Computed values

With DFT-r2SCAN, we obtain for Ni2PdSb6 (P-31m) (remark: metallic, and in good metals electrons carry most of the heat) an electronic thermal conductivity from the Wiedemann–Franz law at room temperature of 36 W/mK, a bulk modulus divided by modulus of rigidity of 1.71, a longitudinal speed of sound of 4.54 km/s, a vt of 2.60 km/s, an average acoustic velocity of 2.89 km/s, a ΘD of 307 K and an amorphous limit of the lattice thermal conductivity of 0.69 W/mK.
With DFT-r2SCAN, we obtain for rhombohedral YBO3 (R-3c) (T = 300 K) a lattice thermal conductivity κL of an individual 100 nm crystallite along the a axis of 5.0 W/mK, a b-axis κph within one 100 nm crystallite of 5.0 W/mK and a κL along c in a single 100 nm grain of 4.4 W/mK.
With r2SCAN+rVV10, we obtain for orthorhombic Bi3GaS6 (Cmc21) a K0 of 61 GPa.
With r2SCAN+rVV10, we obtain for a tetragonal Ta3Si2(201) slab (P4/mbm) an electron work function of 4.57 eV.
With DFT-r2SCAN, we obtain for orthorhombic TiNiPt2AlGa (Pmm2) (ordered, space group Pmm2, 50% unlike pairs) a density of electronic states g(E) within roughly 0.4 eV on either side of the Fermi level of 0.620 states/eV per atom and a total energy with respect to the Pmm2 configuration with 0% unlike-atom pairs of -5.517 meV/atom.
With DFT-r2SCAN, we obtain for orthorhombic UFeSi (Pnma) a Re(ε) at 633 nm of 0.88 and an absorptive part ε2 of the complex permittivity for 633 nm light of 24.
Calculations on BaAu (Pnma) (+1.5% uniaxial strain along [010]) with DFT-r2SCAN yield a calculated electronic band gap of 0.00 eV.
Calculations on monoclinic BiRe2O6 (C2/c) with DFT-r2SCAN yield a closest Re–O contact distance of 1.93 Å and a closest Bi–O contact distance of 2.14 Å.
Calculations on triclinic C13H12Cl2O6Zn (P-1) with r2SCAN+rVV10 shifted to the HSE06 gap yield a direct absorption onset at α = 1 μm⁻¹ of 3.45 eV, a calculated offset of the absorption onset above the band gap of 0.06 eV, a direct absorption onset at α = 10 μm⁻¹ of 3.74 eV, a direct-transition absorption coefficient α(589 nm) of 0.00 per μm and an ideal PCE at 0.5 μm absorber thickness (direct transitions only) of 1.4 %.
With BLYP, we obtain for Zn2Cd2S2SeTe (C2) (1 + 1 superlattice) (remark: doubtful: it includes the strain energy of another functional's geometry) a formation energy from the elements of -0.65 eV per atom.
With DFT (LDA), we obtain for the (001) surface of Zr3Zn2O (P4132) (7.2 Å film) a calculated electronic band gap of 0.00 eV.
Calculations on tetragonal BaLa3Mn4O12 (I4/mmm) with DFT-r2SCAN yield a density ρ of 6.76 g/cm³, an energy above the convex hull of competing phases of 10 meV/atom, a cohesion energy of 5.94 eV per atom and an electronic density of states at the Fermi level N(EF) of 0.08 per eV per atom.
With DFT-PBEsol, we obtain for cubic Zr5SnN8 (F-43m) a CBM effective mass of 0.52 m_e.
With SevenNet-0 (machine-learned potential), we obtain for tetragonal CuInSn (P42/mmc) a volume of 22.5 Å³ per atom.
Calculations on a cubic ScHfIrPd(110) slab (F-43m) (9.2 Å thick film) with DFT-r2SCAN yield a surface energy σ of 1.49 J/m².
Calculations on monoclinic Np(SeO3)2 (P21/c) with r2SCAN+U yield a formation energy from the elements of -1.83 eV per atom.